When Ga4As3P in P-43m is calculated with PET-MAD-S 1.6 (machine-learned potential), the unit cell volume is 177.3 Å³, the number of formula units Z is 1 and the volume per atom is 22.16 Å³.
When Mg4ZrSnO8 in P2/m is calculated with LDA, the unit cell volume is 154.9 Å³, the number of formula units Z is 1 and the volume per atom is 11.07 Å³.
When Ti4SiO in P2/m is calculated with MACE-MPA-0 (machine-learned potential), the unit cell volume (6 atoms) is 84.86 Å³.
We ran r2SCAN on MgTiCuZn in F-43m and found that its unit cell volume (16 atoms) is 240.9 Å³.
When V2CrC3 in P-6m2 is calculated with r2SCAN, the unit cell volume (6 atoms) is 53.82 Å³ and the volume per atom is 8.970 Å³.
When Ta3Ti3Ge2Si in P-62m is calculated with OFR2, the unit cell volume (9 atoms) is 142.6 Å³.
We ran PET-OMAD-S (machine-learned potential) on CaTlInBr3Cl in Cm and found that its unit cell volume (Z = 2) is 457.2 Å³ and its volume per atom is 32.65 Å³.
We ran r²SCAN+rVV10 on LaRhZn in Pnma and found that its unit cell volume is 486.5 Å³ and its number of formula units Z is 8.
We ran PET-OMAD-S (machine-learned potential) on CdZnGe2As4 in I-4 and found that its unit cell volume (16 atoms) is 379.4 Å³ and its volume per atom is 23.71 Å³.
When BaAg2Sn2 in I4/mmm is calculated with r2SCAN, the unit cell volume is 270.4 Å³ and the number of atoms in the cell is 10.
When TiNb5C4 in C2/m is calculated with r2SCAN, the unit cell volume (20 atoms) is 260.8 Å³.
We ran SevenNet-l3i5 (machine-learned potential) on CaMn2P2 in P-3m1 and found that its unit cell volume (Z = 1) is 84.50 Å³.